First-principles data

Formula & Space group & Method & Result \\
\hline
Na3AgO (sodium silver oxide) & #221 & MACE-MPA-0 (machine-learned potential) & conventional cell volume 104.5 Å³; number of atoms in the cell 5; volume per atom 20.89 Å³ \\
YSc2GaC (yttrium scandium gallium carbide) & #123 & HSEsol & unit cell volume 95.28 Å³; number of formula units Z 1 \\